## BaCrIO$_6$ [P312]
r2SCAN with spin–orbit coupling results
magneto-crystalline anisotropy energy density K$_{MCA}$: 0.086 MJ/m³
anisotropy energy E$_{ani}$: 0.072 meV per magnetic atom